Simulation summary

DFT-r2SCAN gives Ru₅Si₃ [P6₃/mcm] an intraband plasma frequency of 2.72 eV, an rms electron group velocity at EF of 2.68 ×10⁵ m/s, a ρ0λ product of 19.3 ×10⁻¹⁶ Ω m², a minimum plasma frequency of 1.74 eV, an ωp,max of 4.02 eV and a product of bulk resistivity and mean free path (ρ0λ) along the optimal axis of 9.44 ×10⁻¹⁶ Ω m².

r2SCAN+rVV10 predicts that Ba₆GeO₂ [C2/m] has an intraband plasma frequency of 1.03 eV, an rms electron group velocity at EF of 2.72 ×10⁵ m/s, a ρ0λ product of 132 ×10⁻¹⁶ Ω m², a minimum plasma frequency of 0.72 eV, an ωp,max of 1.18 eV and a product of bulk resistivity and mean free path (ρ0λ) along the optimal axis of 103 ×10⁻¹⁶ Ω m².